Calculated properties

Q: What does HSE06 give for Ca2MnCr2O8·2H2O [P-1]?
A: The computed energy gap is 2.3 eV.

Q: What does r²SCAN give for Mg2Sc2O5 [C2/m]?
A: The calculated density is 3.63 g/cc, the energy relative to competing phases is 70 meV/atom and the crystal binding energy relative to isolated atoms is 6.25 eV/atom.

Task: estimate the r2SCAN with HSE06 band edges result for the Si_S defect in La3AgSiS7 [P63] (Wyckoff position 6c at (0.09, 0.26, 0.52)) (remark: further charges may be stable).
Answer: zero-phonon energy for hole capture at a centre of charge 0 1.48 eV, E_rel (h⁺ capture at q = 0) 0.43 eV, average phonon energy ⟨ħω⟩ for hole trapping at a defect of charge 0 25 meV, lower limit of the Huang-Rhys parameter for hole capture at q = 0 17.3, classical NMP hole-capture barrier (initial charge state 0) 0.64 eV and luminescence peak if a centre of charge 0 captures a hole radiatively 1.05 eV

Q: What does PET-OMAD-S+D3(BJ) (machine-learned potential) give for As4S3O [P1] ((001) in-plane biaxial strain of -3%)?
A: The softest optical mode frequency at q = 0 (negative if unstable) is 34.05 1/cm.

Task: estimate the r2SCAN+rVV10 and r2SCAN result for Y2AgAuS4 [P-6m2].
Answer: strongest infrared line wavenumber 220 1/cm, integrated molar absorption coefficient of the strongest IR band 1442 km/mol, ΣI_IR 2530 km/mol and ωLO,max 403 1/cm

Q: What does PET-OMAD-S (machine-learned potential) give for Zr2TaN3 [C2/m]?
A: The volume per atom is 11 Å³ per atom.

Task: estimate the r²SCAN result for Mg2PdAl [P63/mmc].
Answer: formation energy -0.5 eV/atom

Q: What does r2SCAN+rVV10 give for 1T-Sc2CCl2 [P-3m1]?
A: The hull distance is 0.0 meV/atom, the crystal binding energy relative to isolated atoms is 5.63 eV/atom and the calculated density is 3.18 g/cc.

Q: What does PBEsol give for Ir2CoGa [P4/mmm] (remark: not the ground state)?
A: The calculated density is 16.41 g/cc, the mean distance to the closest neighbouring atom is 2.566 angstrom, the a is 4.257 angstrom, the unit cell dimension c is 2.864 angstrom and the mean Co-site bond distance (CN = 8) is 2.566 angstrom.

Q: What does SevenNet-0 (machine-learned potential) give for ScTiSnN [P-6m2]?
A: The softest optical mode frequency at q = 0 (negative if unstable) is 52.82 1/cm.

Q: What does r2SCAN+rVV10 give for K4FeP2S8 [P-1]?
A: The hull distance is 39 meV/atom, the crystal binding energy relative to isolated atoms is 3.66 eV/atom and the calculated density is 2.32 g/cc.

Task: estimate the r²SCAN result for a self-localized hole in hafnium disulfide (HfS2) [Fd-3m] (remark: no self-trapped carrier was found).
Answer: energy gain of the trapped state over the delocalized state 0.00 eV

Q: What does r2SCAN shifted to the HSE06 gap give for NaSrAsO4 [Pnma]?
A: The absorption threshold for vertical transitions at α = 1 μm⁻¹ is 6.04 eV, the computed blueshift of the absorption onset from the bandgap is 0.46 eV, the absorption threshold for vertical transitions at α = 10 μm⁻¹ is 6.62 eV, the optical absorption coefficient for vertical transitions at a wavelength of 589 nm is 0.00 per μm and the maximum theoretical PV efficiency for a 0.5-micrometer-thick absorber (direct absorption only) is 0.0 %.

Task: estimate the r2SCAN+rVV10 result for La6NiCl11 [C2/m].
Answer: magnetization 0.024 T

Task: estimate the HSE06 with spin–orbit coupling result for SnTeSe4 [P2/m].
Answer: S (undoped, τ ∝ 1/DOS, 300 K) -362 μV/K, S (undoped, τ ∝ 1/DOS, 600 K) -217 μV/K and S (undoped, τ ∝ 1/DOS, 900 K) -164 μV/K

Task: estimate the r²SCAN result for Hf3CuBi [C2/m].
Answer: formation energy -0.1 eV/atom